Calculated properties

* Ti2Ir2Au (P4/mbm): r²SCAN zz component of the Ti electric-field-gradient tensor in its principal axis system 4.73 ×10²¹ V/m², EFG asymmetry (Ti) 0.47, magnitude of C_Q(Ti) 28.2 MHz, Ti NQR frequency ν_NQR (highest line) 5.91 MHz
* Ba5Mg4Ag4 (I4/m): r²SCAN zz component of the Mg electric-field-gradient tensor in its principal axis system 0.59 ×10²¹ V/m², EFG asymmetry (Mg) 0.90, magnitude of C_Q(Mg) 2.84 MHz, Mg NQR frequency ν_NQR (highest line) 0.765 MHz, zz component of the Ag electric-field-gradient tensor in its principal axis system 6.13 ×10²¹ V/m², EFG asymmetry (Ag) 0.30
* tetragonal Y2PtN2 (I4/mmm): r²SCAN zz component of the Y electric-field-gradient tensor in its principal axis system 6.57 ×10²¹ V/m², EFG asymmetry (Y) 0.00, zz component of the N electric-field-gradient tensor in its principal axis system 3.83 ×10²¹ V/m², EFG asymmetry (N) 0.00, magnitude of C_Q(N) 1.89 MHz, N NQR frequency ν_NQR (highest line) 1.42 MHz
* triclinic Sm2Zn(SO4)2(TeO3)2 (P-1): r²SCAN zz component of the S electric-field-gradient tensor in its principal axis system 1.99 ×10²¹ V/m², EFG asymmetry (S) 0.61, magnitude of C_Q(S) 3.33 MHz, S NQR frequency ν_NQR (highest line) 1.77 MHz
* monoclinic Tl3PaI2Br6 (C2/m): r²SCAN+rVV10 zz component of the I electric-field-gradient tensor in its principal axis system 8.31 ×10²¹ V/m², EFG asymmetry (I) 0.08, magnitude of C_Q(I) 138 MHz, I NQR frequency ν_NQR (highest line) 41.4 MHz
* orthorhombic CoNi6Pt5 (Immm): r²SCAN zz component of the Co electric-field-gradient tensor in its principal axis system -2.54 ×10²¹ V/m², magnitude of C_Q(Co) 25.8 MHz
* triclinic K2Zr7Cl18 (P-1): r²SCAN+rVV10 zz component of the K electric-field-gradient tensor in its principal axis system -0.33 ×10²¹ V/m², EFG asymmetry (K) 0.37, magnitude of C_Q(K) 0.488 MHz, K NQR frequency ν_NQR (highest line) 0.249 MHz
* cubic BaPt4Si12 (Im-3): r²SCAN zz component of the Ba electric-field-gradient tensor in its principal axis system 0.00 ×10²¹ V/m², zz component of the Si electric-field-gradient tensor in its principal axis system -2.23 ×10²¹ V/m², EFG asymmetry (Si) 0.98
* tetragonal GdCuAs2 (P4/nmm): r²SCAN zz component of the Gd electric-field-gradient tensor in its principal axis system 2.21 ×10²¹ V/m², EFG asymmetry (Gd) 0.00, magnitude of C_Q(Gd) 67.9 MHz, Gd NQR frequency ν_NQR (highest line) 34.0 MHz, zz component of the Cu electric-field-gradient tensor in its principal axis system 0.86 ×10²¹ V/m², EFG asymmetry (Cu) 0.00
* orthorhombic Mg14NiCoO16 (Pmmm): r²SCAN+U zz component of the Ni electric-field-gradient tensor in its principal axis system -0.84 ×10²¹ V/m², EFG asymmetry (Ni) 0.28, magnitude of C_Q(Ni) 3.31 MHz, Ni NQR frequency ν_NQR (highest line) 1.68 MHz, zz component of the Co electric-field-gradient tensor in its principal axis system 10.8 ×10²¹ V/m², EFG asymmetry (Co) 0.12
* tetragonal Ti2Pd2Cu2InGa (P-4m2): r²SCAN zz component of the Ga electric-field-gradient tensor in its principal axis system 1.41 ×10²¹ V/m², EFG asymmetry (Ga) 0.00, magnitude of C_Q(Ga) 5.83 MHz, Ga NQR frequency ν_NQR (highest line) 2.92 MHz
* orthorhombic LaCe2CuN4 (Cmcm): r²SCAN zz component of the Cu electric-field-gradient tensor in its principal axis system 3.28 ×10²¹ V/m², EFG asymmetry (Cu) 0.91, magnitude of C_Q(Cu) 17.4 MHz, Cu NQR frequency ν_NQR (highest line) 9.83 MHz
* trigonal CsNaHfBr6 (P-31c): r²SCAN+rVV10 zz component of the Br electric-field-gradient tensor in its principal axis system 15.8 ×10²¹ V/m², EFG asymmetry (Br) 0.15, magnitude of C_Q(Br) 118 MHz, Br NQR frequency ν_NQR (highest line) 59.2 MHz
* Y2NiAg (P21/m): r²SCAN zz component of the Ni electric-field-gradient tensor in its principal axis system -2.57 ×10²¹ V/m², EFG asymmetry (Ni) 0.62, magnitude of C_Q(Ni) 10.1 MHz, Ni NQR frequency ν_NQR (highest line) 5.35 MHz, zz component of the Ag electric-field-gradient tensor in its principal axis system -8.27 ×10²¹ V/m², EFG asymmetry (Ag) 0.40
* orthorhombic La3Ni2Ag2Si4 (Immm): r²SCAN zz component of the Ni electric-field-gradient tensor in its principal axis system -0.49 ×10²¹ V/m², EFG asymmetry (Ni) 0.76, magnitude of C_Q(Ni) 1.91 MHz, Ni NQR frequency ν_NQR (highest line) 1.04 MHz, zz component of the Ag electric-field-gradient tensor in its principal axis system 16.6 ×10²¹ V/m², EFG asymmetry (Ag) 0.13
* La2Ni2ZnGa3 (Cmmm): r²SCAN zz component of the La electric-field-gradient tensor in its principal axis system 4.82 ×10²¹ V/m², EFG asymmetry (La) 0.69, magnitude of C_Q(La) 24.0 MHz, La NQR frequency ν_NQR (highest line) 4.89 MHz, zz component of the Ni electric-field-gradient tensor in its principal axis system -3.55 ×10²¹ V/m², EFG asymmetry (Ni) 0.23
* Ni3Cu (R-3m): r²SCAN zz component of the Ni electric-field-gradient tensor in its principal axis system -1.13 ×10²¹ V/m², EFG asymmetry (Ni) 0.25, magnitude of C_Q(Ni) 4.43 MHz, Ni NQR frequency ν_NQR (highest line) 2.24 MHz, zz component of the Cu electric-field-gradient tensor in its principal axis system -0.17 ×10²¹ V/m², EFG asymmetry (Cu) 0.00
* tetragonal ScRh2Sb (P4/mmm): r²SCAN zz component of the Sc electric-field-gradient tensor in its principal axis system -3.35 ×10²¹ V/m², EFG asymmetry (Sc) 0.00, magnitude of C_Q(Sc) 17.8 MHz, Sc NQR frequency ν_NQR (highest line) 3.82 MHz, zz component of the Rh electric-field-gradient tensor in its principal axis system -4.04 ×10²¹ V/m², EFG asymmetry (Rh) 0.90
* tetragonal Ti2TaZnC (P4/mmm): r²SCAN zz component of the Ti electric-field-gradient tensor in its principal axis system -12.1 ×10²¹ V/m², EFG asymmetry (Ti) 0.24, magnitude of C_Q(Ti) 72.0 MHz, Ti NQR frequency ν_NQR (highest line) 15.3 MHz, zz component of the Ta electric-field-gradient tensor in its principal axis system -66.2 ×10²¹ V/m², EFG asymmetry (Ta) 0.00
* triclinic HgC3NH4Br2 (P-1): r²SCAN+rVV10 zz component of the N electric-field-gradient tensor in its principal axis system -8.31 ×10²¹ V/m², EFG asymmetry (N) 0.44, magnitude of C_Q(N) 4.10 MHz, N NQR frequency ν_NQR (highest line) 3.53 MHz
* monoclinic LiCeClF4 (C2/m): r²SCAN zz component of the Li electric-field-gradient tensor in its principal axis system 0.09 ×10²¹ V/m², EFG asymmetry (Li) 0.65, magnitude of C_Q(Li) 0.087 MHz, Li NQR frequency ν_NQR (highest line) 0.047 MHz, zz component of the Ce electric-field-gradient tensor in its principal axis system -4.08 ×10²¹ V/m², EFG asymmetry (Ce) 1
* Tl4Ce3YS8 (R-3m): r²SCAN+rVV10 zz component of the Y electric-field-gradient tensor in its principal axis system 1.82 ×10²¹ V/m², EFG asymmetry (Y) 0.00
* monoclinic RbAgLaBr5 (C2/c): r²SCAN+rVV10 zz component of the Rb electric-field-gradient tensor in its principal axis system 3.23 ×10²¹ V/m², EFG asymmetry (Rb) 0.99, magnitude of C_Q(Rb) 10.4 MHz, Rb NQR frequency ν_NQR (highest line) 6.00 MHz, zz component of the Ag electric-field-gradient tensor in its principal axis system -3.17 ×10²¹ V/m², EFG asymmetry (Ag) 0.60
* tetragonal Mo4Zn5 (I4/mmm): r²SCAN zz component of the Mo electric-field-gradient tensor in its principal axis system 3.05 ×10²¹ V/m², EFG asymmetry (Mo) 0.88, magnitude of C_Q(Mo) 1.62 MHz, Mo NQR frequency ν_NQR (highest line) 0.438 MHz